First-principles data

- ErAgGe (erbium silver germanide) in P-62m, hexagonal, conduction electrons: HSE06 maximum S²σ/τ at 300 K 1.8 ×10¹⁰ W/(m K² s), maximum S²σ/τ at 600 K 5.8 ×10¹⁰ W/(m K² s), maximum S²σ/τ at 900 K 11 ×10¹⁰ W/(m K² s)
- BaCaPb in Pnma, electrons: r2SCAN + SOC (remark: The undoped crystal's own electrons and holes change the coefficient by 10 μV/K or more up to 10¹⁹ per cm³ at 600 K and up to 10²⁰ at 900 K, and the second set's often at heavier doping and lower temperature too. Those values hang on the gap, and on giving electrons and holes the same relaxation time. r2SCAN usually makes a gap too narrow) maximum power factor divided by relaxation time at 300 K with a Seebeck coefficient magnitude of at least 100 μV/K 3.3 ×10¹⁰ W/(m K² s), maximum power factor divided by relaxation time at 600 K with a Seebeck coefficient magnitude of at least 100 μV/K 11 ×10¹⁰ W/(m K² s)
- Tl3V5O14 (thallium vanadium oxide) in P31m, trigonal, p-type carriers: HSE06 + SOC maximum S²σ/τ at 300 K 17 ×10¹⁰ W/(m K² s), maximum S²σ/τ at 600 K 28 ×10¹⁰ W/(m K² s), maximum S²σ/τ at 900 K 33 ×10¹⁰ W/(m K² s)
- Zn2Ge2As3P in C2, monoclinic, conduction electrons: r2SCAN + SOC (remark: The undoped crystal's own electrons and holes change the coefficient by 10 μV/K or more up to 10¹⁸ per cm³ at 900 K, and the second set's often at heavier doping and lower temperature too. Those values hang on the gap, and on giving electrons and holes the same relaxation time. r2SCAN usually makes a gap too narrow. HSE06 gives these bands a gap of 1.30 eV) maximum S²σ/τ at 300 K 15 ×10¹⁰ W/(m K² s), maximum S²σ/τ at 600 K 50 ×10¹⁰ W/(m K² s), maximum S²σ/τ at 900 K 92 ×10¹⁰ W/(m K² s)
- cotunnite-type PbBr2 in Pnma, electrons: HSE06 + SOC maximum S²σ/τ at 300 K 12 ×10¹⁰ W/(m K² s), maximum S²σ/τ at 600 K 24 ×10¹⁰ W/(m K² s), maximum S²σ/τ at 900 K 32 ×10¹⁰ W/(m K² s)
- Sr3P6O6N8 in P-3, electrons: r2SCAN + SOC maximum S²σ/τ at 300 K 5.7 ×10¹⁰ W/(m K² s), maximum S²σ/τ at 600 K 13 ×10¹⁰ W/(m K² s), maximum S²σ/τ at 900 K 19 ×10¹⁰ W/(m K² s)
- monoclinic double perovskite Sr2ScNbO6, conduction electrons: HSE06 + SOC maximum S²σ/τ at 300 K 26 ×10¹⁰ W/(m K² s), maximum S²σ/τ at 600 K 63 ×10¹⁰ W/(m K² s), maximum S²σ/τ at 900 K 94 ×10¹⁰ W/(m K² s)
- BiSiSe3 in R-3, electrons: HSE06 + SOC maximum power factor divided by relaxation time at 300 K with a Seebeck coefficient magnitude of at least 100 μV/K 2.2 ×10¹⁰ W/(m K² s), maximum power factor divided by relaxation time at 600 K with a Seebeck coefficient magnitude of at least 100 μV/K 8.0 ×10¹⁰ W/(m K² s), maximum power factor divided by relaxation time at 900 K with a Seebeck coefficient magnitude of at least 100 μV/K 19 ×10¹⁰ W/(m K² s)
- ZrTi2Pt4Sb4 (zirconium titanium platinum antimonide) in I-42m, tetragonal, p-type carriers: r2SCAN + SOC (remark: The undoped crystal's own electrons and holes change the coefficient by 10 μV/K or more up to 10¹⁹ per cm³ at 900 K, and the second set's often at heavier doping and lower temperature too. Those values hang on the gap, and on giving electrons and holes the same relaxation time. HSE06 gives these bands a gap of 1.40 eV) maximum power factor divided by relaxation time at 300 K with a Seebeck coefficient magnitude of at least 100 μV/K 15 ×10¹⁰ W/(m K² s)
- ABW-type CsAlSiO4, conduction electrons: HSE06 + SOC maximum S²σ/τ at 300 K 2.8 ×10¹⁰ W/(m K² s), maximum S²σ/τ at 600 K 7.5 ×10¹⁰ W/(m K² s), maximum S²σ/τ at 900 K 14 ×10¹⁰ W/(m K² s)
- Ba2SrCaTe4 (barium strontium calcium telluride) in P2/m, monoclinic, conduction electrons: HSE06 + SOC maximum S²σ/τ at 300 K 9.8 ×10¹⁰ W/(m K² s), maximum S²σ/τ at 600 K 28 ×10¹⁰ W/(m K² s), maximum S²σ/τ at 900 K 51 ×10¹⁰ W/(m K² s)
- Ca2TiO4 (calcium titanium oxide) in Pnma, orthorhombic, conduction electrons: HSE06 + SOC maximum S²σ/τ at 300 K 3.7 ×10¹⁰ W/(m K² s), maximum S²σ/τ at 600 K 9.6 ×10¹⁰ W/(m K² s), maximum S²σ/τ at 900 K 15 ×10¹⁰ W/(m K² s)
- Cu2ZnSiTeS3 in Cm, monoclinic, p-type carriers: HSE06 + SOC maximum S²σ/τ at 300 K 20 ×10¹⁰ W/(m K² s), maximum S²σ/τ at 600 K 39 ×10¹⁰ W/(m K² s), maximum S²σ/τ at 900 K 53 ×10¹⁰ W/(m K² s)
- Cu2CdSiS4 in Pmn21, orthorhombic, conduction electrons: HSE06 + SOC maximum S²σ/τ at 300 K 2.0 ×10¹⁰ W/(m K² s), maximum S²σ/τ at 600 K 5.4 ×10¹⁰ W/(m K² s), maximum S²σ/τ at 900 K 11 ×10¹⁰ W/(m K² s)
- Bi3W2SbO12 in P1, triclinic, conduction electrons: HSE06 + SOC maximum S²σ/τ at 300 K 6.1 ×10¹⁰ W/(m K² s), maximum S²σ/τ at 600 K 13 ×10¹⁰ W/(m K² s), maximum S²σ/τ at 900 K 21 ×10¹⁰ W/(m K² s)
- AlTaS4 (aluminum tantalum sulfide) in P2/m, monoclinic, p-type carriers: r2SCAN + SOC (remark: The undoped crystal's own electrons and holes change the coefficient by 10 μV/K or more up to 10¹⁸ per cm³ at 300 K, up to 10²⁰ at 600 K and up to 10²⁰ at 900 K, and the second set's often at heavier doping and lower temperature too. Those values, of which some even have their sign reversed, hang on the gap, and on giving electrons and holes the same relaxation time. r2SCAN usually makes a gap too narrow. HSE06 gives these bands a gap of 0.55 eV) maximum power factor divided by relaxation time at 300 K with a Seebeck coefficient magnitude of at least 100 μV/K 12 ×10¹⁰ W/(m K² s)
- LuGaO3 (lutetium gallium oxide) in P63/mmc, hexagonal, conduction electrons: HSE06 + SOC maximum S²σ/τ at 300 K 2.4 ×10¹⁰ W/(m K² s), maximum S²σ/τ at 600 K 6.7 ×10¹⁰ W/(m K² s), maximum S²σ/τ at 900 K 13 ×10¹⁰ W/(m K² s)
- Y3SbO7 in Cmcm, holes: r2SCAN + SOC maximum S²σ/τ at 300 K 6.6 ×10¹⁰ W/(m K² s), maximum S²σ/τ at 600 K 16 ×10¹⁰ W/(m K² s), maximum S²σ/τ at 900 K 22 ×10¹⁰ W/(m K² s)
- pseudowollastonite-type BaGeO3 in C2/c, electrons: HSE06 + SOC maximum S²σ/τ at 300 K 2.8 ×10¹⁰ W/(m K² s), maximum S²σ/τ at 600 K 7.7 ×10¹⁰ W/(m K² s), maximum S²σ/τ at 900 K 14 ×10¹⁰ W/(m K² s)
- Ag2CdSnSeS3 in Cm, monoclinic, p-type carriers: HSE06 + SOC maximum S²σ/τ at 300 K 14 ×10¹⁰ W/(m K² s), maximum S²σ/τ at 600 K 39 ×10¹⁰ W/(m K² s), maximum S²σ/τ at 900 K 61 ×10¹⁰ W/(m K² s)
- Ca3(BH4)3(BO3) in Cmc21, orthorhombic, conduction electrons: r2SCAN + SOC maximum S²σ/τ at 300 K 4.0 ×10¹⁰ W/(m K² s), maximum S²σ/τ at 600 K 11 ×10¹⁰ W/(m K² s), maximum S²σ/τ at 900 K 18 ×10¹⁰ W/(m K² s)
- Li3PrSb2 (lithium praseodymium antimonide) in P-3m1, trigonal, conduction electrons: HSE06 maximum S²σ/τ at 300 K 9.9 ×10¹⁰ W/(m K² s), maximum S²σ/τ at 600 K 31 ×10¹⁰ W/(m K² s), maximum S²σ/τ at 900 K 61 ×10¹⁰ W/(m K² s)
- Cs5Nb2S4Cl9 in Immm, orthorhombic, conduction electrons: HSE06 + SOC (remark: The electrons are so heavy that they may hop rather than move in bands, which the calculation assumes) maximum S²σ/τ at 300 K 6.1 ×10¹⁰ W/(m K² s), maximum S²σ/τ at 600 K 8.0 ×10¹⁰ W/(m K² s), maximum S²σ/τ at 900 K 8.2 ×10¹⁰ W/(m K² s)
- PbBi6O4(PO4)4 in P-1, triclinic, conduction electrons: r2SCAN + SOC maximum S²σ/τ at 300 K 7.0 ×10¹⁰ W/(m K² s), maximum S²σ/τ at 600 K 11 ×10¹⁰ W/(m K² s), maximum S²σ/τ at 900 K 11 ×10¹⁰ W/(m K² s)
- ordered Mg0.5Zn0.5Se in Cm, monoclinic, p-type carriers: r2SCAN + SOC maximum S²σ/τ at 300 K 8.4 ×10¹⁰ W/(m K² s), maximum S²σ/τ at 600 K 24 ×10¹⁰ W/(m K² s), maximum S²σ/τ at 900 K 44 ×10¹⁰ W/(m K² s)
- BaCaAg2P2 (barium calcium silver phosphide) in P-3m1, trigonal, p-type carriers: r2SCAN + SOC (remark: The undoped crystal's own electrons and holes change the coefficient by 10 μV/K or more up to 10¹⁹ per cm³ at 600 K and up to 10¹⁹ at 900 K, and the second set's often at heavier doping and lower temperature too. Those values hang on the gap, and on giving electrons and holes the same relaxation time. r2SCAN usually makes a gap too narrow. HSE06 gives these bands a gap of 0.55 eV) maximum S²σ/τ at 300 K 5.0 ×10¹⁰ W/(m K² s), maximum S²σ/τ at 600 K 14 ×10¹⁰ W/(m K² s), maximum S²σ/τ at 900 K 24 ×10¹⁰ W/(m K² s)
- LaAs2P3 in P21/m, monoclinic, conduction electrons: HSE06 + SOC maximum S²σ/τ at 300 K 5.7 ×10¹⁰ W/(m K² s), maximum S²σ/τ at 600 K 14 ×10¹⁰ W/(m K² s), maximum S²σ/τ at 900 K 26 ×10¹⁰ W/(m K² s)
- ordered Sn0.25Ge0.5Si0.25 in I-42d, tetragonal, p-type carriers: HSE06 + SOC maximum S²σ/τ at 300 K 7.5 ×10¹⁰ W/(m K² s), maximum S²σ/τ at 600 K 27 ×10¹⁰ W/(m K² s), maximum S²σ/τ at 900 K 55 ×10¹⁰ W/(m K² s)
- Na5CuO2S in P4/mmm, tetragonal, conduction electrons: r2SCAN + SOC maximum S²σ/τ at 300 K 6.2 ×10¹⁰ W/(m K² s), maximum S²σ/τ at 600 K 17 ×10¹⁰ W/(m K² s), maximum S²σ/τ at 900 K 26 ×10¹⁰ W/(m K² s)
- SrZrSiO5 in C2/c, monoclinic, conduction electrons: HSE06 + SOC maximum S²σ/τ at 300 K 5.4 ×10¹⁰ W/(m K² s), maximum S²σ/τ at 600 K 15 ×10¹⁰ W/(m K² s), maximum S²σ/τ at 900 K 24 ×10¹⁰ W/(m K² s)
- Mg6SeS5 in C2/m, holes: HSE06 + SOC maximum power factor divided by relaxation time at 300 K with a Seebeck coefficient magnitude of at least 100 μV/K 17 ×10¹⁰ W/(m K² s)
- SeO2 in P212121, electrons: HSE06 + SOC maximum S²σ/τ at 300 K 21 ×10¹⁰ W/(m K² s), maximum S²σ/τ at 600 K 47 ×10¹⁰ W/(m K² s), maximum S²σ/τ at 900 K 62 ×10¹⁰ W/(m K² s)